Ca2Cu in I4/mmm | r²SCAN | cell volume: 170.7 Å³ | number of atoms in the cell: 6 | volume per atom: 28.45 Å³
ordered Si0.375Ge0.625 in P-43m | Tersoff (force field) | volume of the conventional unit cell (8 atoms): 172.8 Å³ | volume per atom: 21.60 Å³
CaRuC in P4/nmm | r²SCAN | conventional cell volume (Z = 2): 114.5 Å³ | volume per atom: 19.08 Å³
BiRuO4 in C2/c | HSE06 | cell volume (Z = 4): 299.5 Å³
In5P4Sb in Imm2 | PET-MAD-S 1.6 (machine-learned potential) | cell volume: 546.5 Å³ | number of formula units Z: 2
Ta3V2CN4 in P3m1 | r²SCAN | unit cell volume: 100.7 Å³ | number of atoms in the cell: 10
Ir2Cu in P-3m1 | r²SCAN | volume of the unit cell: 40.47 Å³ | number of formula units Z: 1
Ba4La3YTe8 in R-3m | r2SCAN+rVV10 | unit cell volume (hexagonal axes, Z = 3): 1774 Å³
ZrAuCu3Ni in R3m | r²SCAN | cell volume V (hexagonal axes, Z = 3): 245.0 Å³
LiMgGa in P-3m1 | r²SCAN | unit cell volume: 210.6 Å³ | number of formula units Z: 4
half-Heusler LuNiBi | PBE | unit cell volume: 262.9 Å³ | number of atoms in the cell: 12 | volume per atom: 21.91 Å³
LaYZn2In2 in P-3m1 | r²SCAN | conventional cell volume: 145.8 Å³ | number of atoms in the cell: 6 | volume per atom: 24.30 Å³
Hf6CO in P-31c | r2SCAN+rVV10 | unit cell volume (16 atoms): 280.2 Å³
Nb2Ge in Pnma | r²SCAN | unit cell volume: 205.4 Å³ | number of formula units Z: 4
Mo3Te6Br in P-62m | r2SCAN+rVV10 | cell volume: 293.7 Å³ | number of atoms in the cell: 10 | volume per atom: 29.37 Å³
LiThON in P3m1 | r²SCAN | cell volume: 62.72 Å³ | number of formula units Z: 1